First-principles data

ZnNa₂O₂ (P2₁/c, #14), 300 K by DFT (r2SCAN) => lattice thermal conductivity 2.9 W/(m K), isotopically pure lattice thermal conductivity 2.9 W/(m K), lattice thermal conductivity in 100 nm grains 2.4 W/(m K), lattice thermal diffusivity 1.1 mm²/s, isochoric heat capacity 2.75 MJ/(m³ K), heat capacity weighted anharmonic linewidth percent of frequency 4.0